Calculated properties

Compound & Symmetry & Method & Remark & Result \\
\hline
Cr8Al & #139 & PBEsol & - & unit cell volume 206.1 Å³; number of atoms in the cell 18 \\
Sr2AlAsO6 & Fm-3m & r2SCAN & - & unit cell volume (Z = 4) 429.6 Å³; volume per atom 10.74 Å³ \\
LiSn2P2 & #166 & rev-vdW-DF2 & - & unit cell volume (hexagonal axes) 340.2 Å³; number of atoms in the cell 15 \\
NiSbO2 & #20 & MACE-MPA-0 (machine-learned potential) & doubtful: it relaxed to a cell whose proportions differ from the given one's by over 8% & unit cell volume (Z = 4) 256.1 Å³ \\
K3Rb2AuO2Te & #115 & MACE-MPA-0 (machine-learned potential) & - & unit cell volume (Z = 1) 290.4 Å³ \\
WC2 & R-3m & HSE06 & - & unit cell volume (hexagonal axes) 75.67 Å³; number of atoms in the cell 9; volume per atom 8.408 Å³ \\
Sr3RuO6 & C2/m & PBEsol & - & unit cell volume 288.8 Å³; number of formula units Z 2 \\
HfZr2O6 & #166 & r2SCAN & - & unit cell volume (hexagonal axes) 337.8 Å³; number of formula units Z 3 \\
trigonal CsNO3 & - & rev-vdW-DF2 & - & unit cell volume 781.7 Å³; number of atoms in the cell 45 \\
CrMnAs2 & #58 & r2SCAN & - & unit cell volume 137.0 Å³; number of atoms in the cell 8 \\
Ca2PbBr6 & C2/m & SevenNet-l3i5+D3(BJ) (machine-learned potential) & - & unit cell volume (Z = 2) 595.0 Å³; volume per atom 33.05 Å³ \\
AgCd2GaTe4 & Pm & r2SCAN & - & unit cell volume 265.2 Å³; number of atoms in the cell 8 \\